{"formula": "SmSI(0001)/NiF2(100)", "xc": "r2SCAN+rVV10", "ideal work of separation [J/m²]": 0.170, "closest atomic contact across the interface [Å]": 3.15, "interfacial dipole [eV]": -0.218}
{"formula": "Fm-3m Al(110) on Pm-3m HfRu(110)", "xc": "r2SCAN+rVV10", "ideal work of separation [J/m²]": 3.32, "closest atomic contact across the interface [Å]": 2.54, "ΔΦ (Al relative to HfRu) [eV]": -0.356}
{"formula": "Ag(100)/SnO(001)", "xc": "r2SCAN+rVV10", "remark": "this method failed a lab check: work of separation", "ideal work of separation [J/m²]": 0.870}
{"formula": "Ni(111) bonded to Hf-ended SrHfO3(101)", "xc": "r2SCAN+rVV10", "remark": "this method failed a lab check: a work of adhesion's change between two substrates", "ideal work of separation [J/m²]": 1.62, "interfacial work of adhesion (bounded above by 2γ of the metal) [J/m²]": 1.62, "equilibrium wetting angle θeq [deg]": 110}